Calculated properties

## orthorhombic AgNiBa4O8 (space group Cmmm, orthorhombic)
PBEsol+DMFT results
linear specific heat coefficient γ: 3.85 mJ/(mol K²)

## Rh3IrAl4 (space group P4/mmm)
PBEsol+DMFT results
linear specific heat coefficient γ: 4.848 mJ/(mol K²)

## cubic PtNb (space group Pm-3m, cubic)
PBEsol+DMFT results
linear specific heat coefficient γ: 8.574 mJ/(mol K²)

## (001)-oriented orthorhombic AlNi4 surface (space group Imma, orthorhombic), t_film = 5.9 Å
PBEsol+DMFT results
linear specific heat coefficient γ: 54.55 mJ/(mol K²)